Simulation summary

| Crystal | Symmetry | Case | Functional | Remark | Result |
|---|---|---|---|---|---|
| Au2Pd5La4 | P2/m, #10 | - | r2SCAN | - | CIELAB lightness L* 70; CIELAB a* (+ red, − green) 2; CIELAB yellow-blue coordinate b* -2; chroma C* 3 |
| Zr5TiZn4 | P4/mmm | - | r²SCAN+rVV10 | - | mean atomic volume 18.6 Å3/atom |
| ordered Pd3PtZn0.5Cd1.5 | I4mm, #107 | - | LDA | doubtful: it includes the strain energy of another functional's geometry | ΔEf -0.27 eV/atom |
| C14H18N12O8Zn | P-1, #2 | - | r²SCAN+rVV10 | - | hole eff. mass (3° from [1−1−1]) 2.6 m_e; hole eff. mass (16° from [1−11]) 9.6 m_e |
| V2HfSe6 | C2/m, #12 | - | rev-vdW-DF2 | - | magnetic moment per atom 0.21 μB per atom |
| Pb2SnS2Te | P3m1 | - | HLE17 | - | effective mass of electrons 0.21 m_e |
| C6H6AgNO2 | P21/c, #14 | - | r²SCAN+rVV10 shifted to the HSE06 gap | - | direct absorption onset at α = 1 μm⁻¹ 4.49 eV; calculated onset–gap separation (E_onset − E_gap) 0.07 eV; direct absorption onset at α = 10 μm⁻¹ 4.57 eV; linear absorption coefficient (direct transitions, 589 nm) 0.00 per μm; ideal solar cell efficiency for a 0.5 μm thick absorber with direct absorption only 0.0 % |
| Ga8Pd3Ca3 | Immm, #71 | - | r2SCAN | - | bulk modulus B 76 GPa |
| amorphous Co0.74Ti0.05Si0.07B0.14 | - | - | r2SCAN | a learned potential made the glass | harmonic lattice specific heat CV at 500 K 0.478 kJ/(kg K); harmonic lattice specific heat CV at 600 K 0.485 kJ/(kg K) |
| AlZn5Y2 | Cmcm, #63 | - | r2SCAN | - | ΔEf -0.42 eV/atom |
| olivine-type MnCaGeO4 | - | evaluated at temperature T = 600 K | r²SCAN+U | - | heat-carrier mean free path (median) 19 nm; thermal-conductivity-weighted median phonon group velocity 3.1 km/s; median phonon scattering time for heat-carrying modes 5.3 ps |
| Mg3Ge2O9H4 | P31m, #157 | - | r²SCAN+rVV10 | - | effective mass of electrons 0.50 m_e |
| cubic perovskite AgNiF3 | Pm-3m | - | PBEsol+U | - | largest single-site spin moment (m_max) 1.741 Bohr magnetons |
| ordered CuTe0.25Se0.25S0.5 | I-4, #82 | - | r2SCAN | - | ε2^inter(3 eV) 2.4; ε2^inter(5 eV) 2.6 |
| Ba4N2ClF | R-3m, #166 | - | r²SCAN with spin–orbit coupling | - | valence-band spin splitting 0.00 meV; valence-band spin-splitting coefficient α 0.00 eV Å; conduction-band spin splitting 0.00 meV; linear spin-splitting coefficient of the conduction band 0.00 eV Å |
| Ni5SbTe2 | I4/mmm, #139 | - | r²SCAN+rVV10 | - | electronic DOS at the Fermi energy 0.63 per eV per atom |
| half-Heusler LiInSn | F-43m | electrons | HSE06 with spin–orbit coupling | - | peak thermoelectric power factor per relaxation time at 900 K for a thermopower magnitude of 100 μV/K or more 110 ×10¹⁰ W/(m K² s) |
| amorphous In0.19Sb0.49Te0.32 | - | - | r²SCAN+rVV10 | a learned potential made the glass | density d 6.16 g/cc |
| PtTaS2Se2 | Cm, #8 | 2D form, 1L nanosheet | r²SCAN+D3(BJ) | - | cleavage energy 0.44 J/m² |
| NiGa2 | P4/mmm | - | r2SCAN | - | ρ_calc 7.348 g/cc; ⟨dNN⟩ 2.445 Å; a 4.098 Å; unit cell dimension c 2.666 Å; ⟨dNN⟩ (Ni site, 10-fold coordination) 2.489 Å |
| wurtzite AlN | P63mc, #186 | Ti_Al–Zn_Al complex | PBE0 | - | (+/0) CTL above the VBM 0.76 eV; (0/-) CTL above the VBM 4.48 eV |
| LiAlSi | F-43m | holes | r²SCAN with spin–orbit coupling | The undoped crystal's own electrons and holes change the coefficient by 10 μV/K or more up to 10¹⁹ per cm³ at 600 K and up to 10²⁰ at 900 K, and the second set's often at heavier doping and lower temperature too. Those values hang on the gap, and on giving electrons and holes the same relaxation time. r2SCAN usually makes a gap too narrow. HSE06 gives these bands a gap of 0.47 eV | Seebeck coefficient at 900 K and a carrier concentration of 1e+18 cm⁻³ 51 μV/K; Seebeck coefficient at 900 K and a carrier concentration of 1e+19 cm⁻³ 140 μV/K; Seebeck coefficient at 900 K and a carrier concentration of 1e+20 cm⁻³ 235 μV/K; Seebeck coefficient at 900 K and a carrier concentration of 1e+21 cm⁻³ 89 μV/K |
| Li3Co4O8 | R-3m | - | r²SCAN+U | - | AFM ordering temperature (TN) 32 K; T_ord (mean field) 48 K; asymptotic Curie temperature 43 K; magnon bandwidth W 37 meV; maximum spin wave speed c_max 3.4 km/s; spin-wave velocity along the slowest direction 0.94 km/s |
| Mn2HfB2 | I4/mmm, #139 | - | r2SCAN | - | Fermi-level DOS including spin-orbit effects 0.50 per eV per atom; atomisation energy per atom including spin-orbit effects 5.51 eV/atom |
| ScKGe2O6 | C2/c, #15 | - | r2SCAN | - | VB1–VB2 splitting 0.03 eV |
| Hg2PBrCl | C2/m, #12 | - | r²SCAN+rVV10 | - | VB1–VB2 splitting 0.32 eV |
| GeAsSe | C2/m, #12 | Sb_Se defect | r²SCAN+rVV10 with HSE06 band edges | - | (+/0) CTL above the VBM 0.52 eV; (+/0) CTL below the CBM 0.56 eV |
| Au3AsS3 | R3c, #161 | n-type carriers | HSE06 with spin–orbit coupling | - | Seebeck coefficient at 600 K and a carrier concentration of 1e+18 cm⁻³ -598 μV/K; Seebeck coefficient at 600 K and a carrier concentration of 1e+19 cm⁻³ -402 μV/K; Seebeck coefficient at 600 K and a carrier concentration of 1e+20 cm⁻³ -224 μV/K; Seebeck coefficient at 600 K and a carrier concentration of 1e+21 cm⁻³ -70 μV/K |
| Cs2NpPu2S6 | C2/m | 237Np Mössbauer spectrum | r²SCAN+rVV10 | - | isomeric shift of Np referred to NpAl2 0.00 mm/s |
| Ag8V | I4/mmm, #139 | spin polarisation off | LDA | doubtful: it includes the strain energy of another functional's geometry | energy relative to the ferromagnetically initialized configuration 307.4 meV per V atom |
| CuNi2P2O8 | P-1, #2 | - | r²SCAN+U | - | formation energy relative to the convex hull 13 meV/atom; ρ_calc 4.33 g/cc |
| cubic HfP2O7 | Pa-3, #205 | holes | r²SCAN with spin–orbit coupling | The holes are so heavy that they may hop rather than move in bands, which the calculation assumes | Seebeck coefficient at room temperature and a carrier concentration of 1e+18 cm⁻³ 781 μV/K; Seebeck coefficient at room temperature and a carrier concentration of 1e+19 cm⁻³ 583 μV/K; Seebeck coefficient at room temperature and a carrier concentration of 1e+20 cm⁻³ 384 μV/K; Seebeck coefficient at room temperature and a carrier concentration of 1e+21 cm⁻³ 182 μV/K |